Ba₂CuAgGe₆ (Amm2, No. 38) was studied in GGA-PBEsol, where its lowest optical phonon at the zone centre (negative if imaginary) equals 74.29 cm⁻¹.